DFT results

compound	symmetry	theory	result
CdSnF6	R-3	r²SCAN	theoretical bandgap energy 4.89 eV
Li2TlIn	Fm-3m	anisotropic Eliashberg theory in r2SCAN	anisotropic Migdal–Eliashberg critical temperature Tc calculated with r²SCAN 3.0 K